KTlRuF6 in I-4m2
functional: DFT-r2SCAN
bulk modulus B: 22 GPa

Pd4Zn8In in Pmm2
functional: DFT-r2SCAN
reflectivity (450 nm): 58 %
reflectivity (550 nm): 66 %
reflectivity (633 nm): 69 %
reflectivity (650 nm): 70 %

MnZrSe3 in P21/m, at 300 K
functional: r2SCAN+rVV10
frequency at 50% cumulative lattice thermal conductivity: 40 cm-1
frequency at 90% cumulative lattice thermal conductivity: 127 cm-1

orthorhombic C2 Nb3 in Fddd, orthorhombic
functional: DFT-r2SCAN
C11: 372 GPa
C12: 185 GPa
C13: 148 GPa
C22: 403 GPa
C23: 130 GPa
C33: 423 GPa

tetragonal Ag1 Au4 Ba5 in P4/mmm, tetragonal
functional: DFT-r2SCAN
electronic density of states N(EF) with SO coupling: 0.77 per eV per atom

Rb3BAs2 in C2/c, +3.6% shear strain between [001] and [010]
functional: DFT-r2SCAN
frequency of the lowest Γ-point optical mode (negative values denote imaginary frequencies): 42.52 cm-1
mean electronic dielectric constant ε∞: 4.202
static refractive index n(0) averaged over directions: 2.050

orthorhombic Br1 Lu1 Te1 in Pmmn, orthorhombic
functional: r2SCAN+rVV10
hole density-of-states effective mass: 0.96 mₑ
effective DOS Nv (T = 300 K): 2.4e+19 per cm³
splitting of the top two valence bands: 0.63 eV

tetragonal Ca1 Fr2 H4 in I4/mmm, tetragonal, at 300 kelvin
functional: DFT-r2SCAN
v_median of heat carriers along the axis of smallest κ: 0.79 km s⁻¹
median τ of heat-carrying phonons along the direction of lowest κ: 40 ps

monoclinic Ga11 Nb18 Sb1 in C2, monoclinic
functional: DFT-r2SCAN
theoretical band-gap energy: 0.00 eV

orthorhombic Hf2 N4 Nb1 Zr1 in Pmm2, orthorhombic, neutral Nb antisite on the Hf site (site 2 of 2), calculated in a cell of 32 atoms
functional: TASK
density of states N(E) averaged over approximately EF ± 0.4 eV: 0.293 states/eV per atom

monoclinic Ca8 Pt2 Zn1 in Cm, monoclinic
functional: DFT-r2SCAN
electronic density of states N(EF) with SO coupling: 0.71 per eV per atom
atomization energy per atom with SOC: 3.02 eV/atom

monoclinic O4 V2 Zn1 in Cm, monoclinic
functional: DFT-HSE06
magnitude of the largest V magnetic moment within atomic spheres: 1.52 μ_B
experimental value: O4 V2 Zn1 (phase not stated): ordered moment 0.8 μB (for V, 4.2 K)

trigonal S4 Se6 Sn4 Ti1 in P3m1, trigonal
functional: r2SCAN+D3(BJ)
ρ: 5.147 g/cm³
avg. NN distance rNN: 2.610 Å
unit cell dimension a: 3.714 Å
unit-cell edge length c: 30.38 Å
mean bond length between the Ti site and its 6 nearest neighbours: 2.541 Å

tetragonal Co1 Fe1 Sb2 Ti2 in I-42d, tetragonal, (1 1 0) face, d_slab = 4.1 Å
functional: DFT-r2SCAN
theoretical band-gap energy: 0.15 eV

monoclinic Ba1 O9 S3 in P2₁, monoclinic, holes
functional: HSE06 + spin-orbit coupling
remark: The holes are so heavy that they may hop rather than move in bands, which the calculation assumes
absolute Seebeck coefficient S(T = 300 K) at doping level N = 1e+18 cm⁻³: 792 uV/K
absolute Seebeck coefficient S(T = 300 K) at doping level N = 1e+19 cm⁻³: 594 uV/K
absolute Seebeck coefficient S(T = 300 K) at doping level N = 1e+20 cm⁻³: 395 uV/K
absolute Seebeck coefficient S(T = 300 K) at doping level N = 1e+21 cm⁻³: 191 uV/K

monoclinic Ag2 Hg1 S2 Se2 Si1 in C2, monoclinic, holes
functional: HSE06 + spin-orbit coupling
absolute Seebeck coefficient S(T = 900 K) at doping level N = 1e+18 cm⁻³: 718 uV/K
absolute Seebeck coefficient S(T = 900 K) at doping level N = 1e+19 cm⁻³: 524 uV/K
absolute Seebeck coefficient S(T = 900 K) at doping level N = 1e+20 cm⁻³: 328 uV/K
absolute Seebeck coefficient S(T = 900 K) at doping level N = 1e+21 cm⁻³: 154 uV/K

glassy As₀.₁₆Sb₀.₂₃Te₀.₆₁
functional: DFT-HSE06
remark: a learned potential made the glass
theoretical Eg excluding tail states: 1.208 eV

orthorhombic Au5 Pd6 Zr1 in Cmmm, orthorhombic
functional: DFT-r2SCAN
CIELAB lightness: 81
CIELAB red-green coordinate a*: 0.00
color parameter b*: 0.00
C*: 0.00

orthorhombic Ir6 Mn1 W5 in Immm, orthorhombic
functional: DFT-r2SCAN
ρλ figure of merit along the worst transport axis: 22.7 ×10⁻¹⁶ Ω m²

trigonal N1 O2 Ti6 in P-31m, trigonal, neutral O-site vacancy, calculated in a cell of 27 atoms
functional: PBEsol+DMFT
largest long-lived d-shell local moment in the paramagnetic state: 0.118 μ_B
largest unscreened (instantaneous) d-shell local moment: 1.606 μ_B

La2MgRuO6 in R-3
functional: DFT-r2SCAN
effective DOS Nv (T = 300 K): 5.1e+20 per cm³
energy separation to the next valence band of the same spin: 2.09 eV
energy spacing ΔE between the α- and β-spin valence-band tops: 0.47 eV

tetragonal Ir1 Ni2 W1 in I-4m2, tetragonal
functional: DFT-r2SCAN
bulk modulus B: 307 GPa

cubic Ge1 Os1 in P2₁3, cubic
functional: DFT-r2SCAN
formation energy from the elements: 0.12 eV/atom

monoclinic Br4 Cs2 Mg1 in P2₁/m, monoclinic
functional: r2SCAN+rVV10
splitting of the top two valence bands: 0.01 eV

BaCu2Ga in R-3m
functional: DFT-r2SCAN
superconducting critical temperature Tc at μ* = 0.10: 1.4 K
superconducting critical temperature Tc at μ* = 0.16: 0.49 K

chalcopyrite MgGeP₂
functional: DFT-r2SCAN
phonon cutoff frequency: 419 cm-1
highest LO phonon frequency at Γ: 419 cm-1
phonon band center: 254 cm-1
equivalent Debye temperature for the first phonon frequency moment: 487 K
largest phonon band gap: 0 cm-1
ZPVE: 47.3 meV atom⁻¹

interface between CuZn(110) and β-silicon nitride-structured Si₃N₄(0001)
functional: r2SCAN+rVV10 with HSE06 band edges
Ec − EF at the interface: 3.71 eV

monoclinic Gd1 K1 S4 Si1 in P2₁, monoclinic
functional: r2SCAN+rVV10
average gadolinium spin moment with its induced spin polarisation included: 7 μ_B

cubic Ag1 Cu1 Ga1 Sc1 in F-43m, cubic
functional: DFT-r2SCAN
theoretical band-gap energy: 0.00 eV

trigonal ordered ZrSe₀.₅Te₁.₅ in P-3m1, trigonal, sheet, number of layers: 3
functional: r2SCAN+D3(BJ)
cleaving energy: 0.38 J/m^2

rhombohedral O9 Sb2 Sr1 Ta2 in R32, rhombohedral, (0001) face
functional: DFT-r2SCAN
specific surface energy: 0.03 J/m^2

Y₂C electride in R-3m, rhombohedral, at 600 kelvin
functional: r2SCAN+rVV10
third-order anharmonic force in classically sampled thermal configurations as a percent of the harmonic force: 23
percentage of the inverse lifetime of heat-carrying phonons due to four-phonon collisions: 8
coherence contribution to lattice thermal conductivity in percent: 1